r2SCAN predicts that LaBiCu2O2S2 (P4mm) has an elastic stiffness C11 of 172 GPa, an elastic stiffness C12 of 56.1 GPa, an elastic stiffness C13 of 60.9 GPa, an elastic stiffness C33 of 111 GPa, an elastic stiffness C44 of 26.8 GPa and an elastic stiffness C66 of 44.6 GPa. r2SCAN gives monoclinic GaAg$_5$ (C2/m) an elastic stiffness C44 of 16.2 GPa, an elastic stiffness C55 of 20.9 GPa, an elastic stiffness C66 of 27.8 GPa, an elastic stiffness C15 of 13.5 GPa, an elastic stiffness C25 of -14.7 GPa and an elastic stiffness C35 of 1.9 GPa. r2SCAN gives triclinic Pd$_4$Ge (P$\bar{1}$) an elastic stiffness C44 of 36.2 GPa, an elastic stiffness C55 of 39.7 GPa, an elastic stiffness C66 of 45.3 GPa, an elastic stiffness C14 of 3.8 GPa, an elastic stiffness C15 of -19.9 GPa and an elastic stiffness C16 of 23.3 GPa. r2SCAN gives monoclinic GaNi$_4$Ta (C2/m) an elastic stiffness C44 of 67.0 GPa, an elastic stiffness C55 of 60.1 GPa, an elastic stiffness C66 of 91.7 GPa, an elastic stiffness C15 of 35.4 GPa, an elastic stiffness C25 of -37.2 GPa and an elastic stiffness C35 of -0.3 GPa.